Task: estimate the r²SCAN+U result for the chromium titanium oxide Cr2Ti7O17 [P-1].
Answer: energy offset ΔE to the next same-spin valence band 0.24 eV

Q: What does r²SCAN+rVV10 with HSE06 band edges give for a bilayer with molybdenum disulfide on top of magnesium thioaluminate (remark: this method failed a lab check: barrier for holes)?
A: The valence-band edge of the bottom layer above that of the top layer is 0.276 eV.

Task: estimate the r2SCAN result for intermetallic MnFeCo2 [Imm2].
Answer: Fermi-level DOS projected onto Mn 3d orbitals (per eV per Mn atom) 0.33, Fermi-level DOS projected onto Fe 3d orbitals (per eV per Fe atom) 0.37 and Fermi-level DOS projected onto Co 3d orbitals (per eV per Co atom) 0.28

Task: estimate the r2SCAN result for a dilute Mn impurity in intermetallic Y3Rh [Pnma] (remark: it replaces Rh).
Answer: ΔH_sol at saturation 0.45 eV, volume change 6.6 Å³ per solute atom and μ_solute -3.8 μ_B

Q: What does r2SCAN give for KRb3Cl4F4 [Amm2] (shear strain of +1.8% between the [001] and [100] directions)?
A: The lowest zone-center optical phonon frequency (negative if imaginary) is 46.94 cm^-1.

Task: estimate the r2SCAN result for Ca2Ga3 [Fdd2].
Answer: atomic volume 22.8 Å³/atom

Q: What does r²SCAN+rVV10 give for P-4m2 HgCdTe2(100) [zincblende (110)] on Pnma Ca3SiO(001)?
A: The W_sep is 1.54 J/m2, the minimum distance across the interface d_min is 2.49 Å and the interface dipole barrier is 2.14 eV.

Task: estimate the r²SCAN+rVV10 with HSE06 band edges result for the cubic iridium(110)/cubic gallium phosphide (110) contact (remark: this method failed a lab check: a barrier's change between two metals on one substrate).
Answer: φ_Bn 1.11 eV and φ_Bp 1.11 eV

Q: What does r²SCAN+rVV10 with HSE06 band edges give for Pm-3m TlCl(110) on P42/m PdS(110)?
A: The valence-band edge of the film above that of the substrate is 0.28 eV and the conduction-band edge of the film above that of the substrate is 1.66 eV.

Q: What does HSE06 give for hafnium silicate [I4_1/amd] (+2% equibiaxial strain in (100), other strain components zero)?
A: The theoretical band gap E_g is 6.93 eV.
Experiment gives unstrained HfSiO4 (amorphous) a band gap of 6.0 eV.

Q: What does r2SCAN give for intermetallic Rh4Zn3Sn [R-3m]?
A: The ⟨ε_2^inter⟩ (800–2500 nm) is 17.

Task: estimate the r2SCAN result for the yttrium iridium aluminum silicide Y2Ir4AlSi3 [P-4m2].
Answer: total DOS at the Fermi energy calculated with SOC 0.50 per eV per atom and spin-orbit-corrected cohesive energy E_coh 6.25 eV atom⁻¹

Q: What does r2SCAN give for intermetallic YAg6Al4 [P-6m2]?
A: The reflectivity at 450 nm is 54 %, the reflectivity at 550 nm is 61 %, the reflectivity at 633 nm is 60 % and the reflectivity at 650 nm is 60 %.

Q: What does r²SCAN+U give for the magnesium chromium tantalum oxide Mg2CrTaO6 [P2_1/m] (remark: has imaginary modes; without LO-TO splitting)?
A: The maximum zone-center phonon frequency (no LO-TO splitting) is 840 cm^-1.

Q: What does HSE06 with spin–orbit coupling give for electrons in TaNiTe5 [Cmcm]?
A: The maximum S²σ/τ at 300 K is 0.016 ×10¹⁰ W/(m K² s), the maximum S²σ/τ at 600 K is 0.11 ×10¹⁰ W/(m K² s) and the maximum S²σ/τ at 900 K is 0.29 ×10¹⁰ W/(m K² s).

Task: estimate the MS-PBEl result for the hafnium titanium germanide HfTiGe [I4/mmm].
Answer: E_f -0.70 eV atom⁻¹

Task: estimate the r2SCAN result for the scandium tin carbide Sc2SnC [P6_3/mmc].
Answer: avg. Bader charge (Sc) 1.65 e, avg. Bader charge (Sn) -1.06 e and avg. Bader charge (C) -2.24 e

Q: What does r2SCAN give for intermetallic MgTiNi14 [P4/mmm]?
A: The Fermi-level DOS projected onto Ti 3d orbitals (per eV per Ti atom) is 0.50 and the Fermi-level DOS projected onto Ni 3d orbitals (per eV per Ni atom) is 1.02.

Task: estimate the v2-sregTM result for LaYAgAl [P4mm].
Answer: mean density of states in a window of roughly ±0.2 eV centred on E_F 0.728 states/eV per atom and ⟨v_F⟩ 3.086 10⁵ m/s

Task: estimate the r²SCAN+rVV10 with HSE06 band edges result for a C_P center in zincblende indium phosphide [F-43m].
Answer: (0/−) thermodynamic transition level above the valence band edge 0.04 eV and (0/−) thermodynamic transition level below the conduction band edge 1.37 eV
Measurements on InP (F-43m) find a defect level above the valence band of 43 meV (for C, acceptor, photoluminescence) and a defect level above the valence band of 0.04 eV (for C, acceptor).

Task: estimate the r²SCAN+D4 result for TiP2O6F2 (0001) [P-3m1].
Answer: surface ionization potential (IP) 8.17 eV

Q: What does PET-MAD-S 1.6 (machine-learned potential) give for the yttrium lutetium aluminum nitride Y3Lu3Al2N [Fmm2]?
A: The E_f is -0.67 eV atom⁻¹.

Task: estimate the r2SCAN result for the lithium thorium aluminum silicide LiThAlSi2 [I-4m2].
Answer: total DOS at the Fermi energy calculated with SOC 0.31 per eV per atom

Q: What does PBEsol give for intermetallic Rh5Sn3 [Cmmm]?
A: The mean density of states in a window of roughly ±0.2 eV centred on E_F is 0.552 states/eV per atom, the polycrystalline shear modulus in the Voigt-Reuss-Hill approximation is 83.99 GPa, the VRH-averaged elastic modulus E is 220.9 GPa, the Voigt-Reuss-Hill Poisson ratio ν_VRH is 0.315, the v_L (polycrystal) is 5.205 km s⁻¹ and the aggregate shear-wave velocity V_S is 2.705 km s⁻¹.

Task: estimate the r2SCAN result for intermetallic La6RuIr2Au [R3].
Answer: shortest La–Ru distance 2.83 Å, shortest La–Ir distance 2.91 Å and shortest La–Au distance 3.09 Å

Q: What does HSE06 give for a random solid solution of Mg(TaxBi1−x)2O6 (x = 0.893) [P4_2/mnm]?
A: The theoretical band gap E_g is 3.12 eV.

Task: estimate the r²SCAN+rVV10 with HSE06 band edges result for a tetragonal Ca2ZnN2(001)/tetragonal platinum(II) sulfide (101) heterostructure.
Answer: valence-band edge of the film above that of the substrate 0.724 eV and conduction-band edge of the film above that of the substrate 0.756 eV

Q: What does HSE06 give for 4H polytype of indium antimonide (remark: without spin-orbit coupling)?
A: The theoretical band gap E_g is 0.30 eV.
When InSb (zincblende, F-43m) is measured, the band gap is 0.18 eV (298 K).

Task: estimate the HSE06 result for perovskite zinc metagermanate [Pnma].
Answer: high-frequency dielectric constant ε_∞ 4.13, refraction index 2.03, linear birefringence 0.009, below-gap reflectance 0.116 and high-frequency polarizability α_∞ 5.65 Å³ per formula unit

Task: estimate the r²SCAN+rVV10 result for C24H22K2O12P4 [P-1].
Answer: mean atoms-in-molecules (AIM) basin volume for K 19.6 Å3, mean atoms-in-molecules (AIM) basin volume for H 4.8 Å3, mean atoms-in-molecules (AIM) basin volume for C 11.5 Å3, mean atoms-in-molecules (AIM) basin volume for P 3.5 Å3 and mean atoms-in-molecules (AIM) basin volume for O 17.8 Å3

Task: estimate the r2SCAN result for a random solid solution of CaxSr1−xMoO4 (x = 0.9) [I4_1/a].
Answer: ΔE_mix 2.2 meV/atom, mixing enthalpy interaction parameter 0.146 eV per shared site, calculated density 4.32 g/cm^3 and volume in excess of the Vegard's law prediction 0.0 %

Q: What does r²SCAN+DMFT at 600 K with a fixed double counting, paramagnetic give for intermetallic ScTiCoPd5 [P4/mmm] (double counting: fixed, bands: r2scan, kelvin: 600)?
A: The PM-state E_gap (DMFT) is 0.0 eV.